Simulation summary

We ran EAM (force field) on Co6Pt2FeNi in Amm2 and found that its compression modulus is 192 GPa.